PBEsol run on MnP-type MoAs [Pnma] finished: net moment = 0.00 μB per atom
r2SCAN run on CuLu₂O₄ [I4/mmm] finished: net moment = 0.00 μB per atom
r2SCAN run on BaMg₃Ni [Pm3̄m] finished: net moment = 0.07 μB per atom
rVV10 run on F₆MoZn [C2/m], 2D sheet, 2-layer slab finished: net moment = 0.25 μB per atom
r²SCAN+rVV10 run on NiAs-type TiAs [P63/mmc] finished: net moment = 0.00 μB per atom
r2SCAN run on Sc₂C (discandium carbide) [P3̄m1] finished: net moment = 0.00 μB per atom
PBEsol run on Cu₆MnO₈ [Fm3̄m] finished: net moment = 0.14 μB per atom
PBEsol run on Fe₅Ga(100) surface [C2/m], 3.4 Å thick layer finished: net moment = 2.22 μB per atom
HSE06 run on ordered Ga₀.₂₅Al₀.₇₅N [Cmcm] finished: net moment = 0.00 μB per atom
r2SCAN run on alpha-zirconium diantimonide finished: net moment = 0.00 μB per atom
r2SCAN run on Ba2InZrO6 [P4/mmm] finished: net moment = 0.10 μB per atom
r2SCAN run on LuGa [Cmcm] finished: net moment = 0.10 μB per atom
LDA (VWN) run on HoSI [Pmmn] finished: net moment = 1.33 μB per atom
r2SCAN run on CeCu2In [Fm-3m] (remark: the magnetic order is undecided) finished: net moment = 0.22 μB per atom
HSE06 run on Ge₂Pt₂U [P4/nmm] finished: net moment = 0.44 μB per atom
HSE06 run on D03 Fe3Ga [Fm-3m] (remark: doubtful: the cells may be in different spin or electronic states, so their differences needn't come from the stated change) finished: net moment = 2.12 μB per atom
r2SCAN run on Ta3V3Sn2 [Pmm2] finished: net moment = 0.00 μB per atom
r2SCAN run on AcO₈Pa₃ [R3̄m] finished: net moment = 0.17 μB per atom
r2SCAN run on full-Heusler Co₂MnSn, ε_biax = -1.5% in the (001) plane finished: net moment = 1.29 μB per atom [observed: unstrained Co2MnSn (Fm-3m): saturation moment per atom 1.27 μB]
MS-B86bl run on ZrTiVSe6 [Cm] finished: net moment = 0.14 μB per atom
rev-vdW-DF2 run on Ta2WVSe8 [P3m1], on the lattice of Ta2WVS8 (remark: doubtful) finished: net moment = 0.06 μB per atom
SCAN run on Cu2MnSiSe4 [I-42m] finished: net moment = 0.62 μB per atom
r²SCAN+rVV10 run on Ba₂Mg₁₅Na₂ [R3̄m] finished: net moment = 0.00 μB per atom
r²SCAN+rVV10 run on Fe7Ge [Im-3m] finished: net moment = 2.25 μB per atom
r2SCAN run on AsNNiNp [P4/nmm] finished: net moment = 0.00 μB per atom
r2SCAN run on Se₄Ti₂Zr [C2/m] finished: net moment = 0.26 μB per atom
r2SCAN run on Ho2ScHfRe6Os2 [P3m1] (remark: 4f moments left out) finished: net moment = 0.00 μB per atom
r²SCANh run on As₃₂Mg₈Si₁₆SnZn₇ [I4̄] finished: net moment = 0.00 μB per atom
r2SCAN run on Cu₄MnZn₇ [P1̄] finished: net moment = 0.00 μB per atom
r2SCAN run on Mg2TcO4 [Imm2] finished: net moment = 0.00 μB per atom
r2SCAN run on N₈Na₄Np₃Zn [R3̄m] finished: net moment = 0.06 μB per atom
r2SCAN run on Mn₂N (dimanganese nitride) [Pnnm] finished: net moment = 1.68 μB per atom